cubic Mg4P6N12Te (I-43m), temperature: 300 K by r²SCAN -> isotopically pure lattice thermal conductivity 24 W/(m·K), volumetric specific heat at constant volume 1.89 MJ/(m³ K), heat-capacity-weighted anharmonic linewidth (% of frequency) 0.59, cubic anharmonicity of the forces at classical thermal amplitudes as a percentage of the harmonic term 12
Zn4P6N12Te (I-43m), at 300 K by r²SCAN -> isotopically pure lattice thermal conductivity 20 W/(m·K), volumetric specific heat at constant volume 2.02 MJ/(m³ K), heat-capacity-weighted anharmonic linewidth (% of frequency) 0.67, cubic anharmonicity of the forces at classical thermal amplitudes as a percentage of the harmonic term 12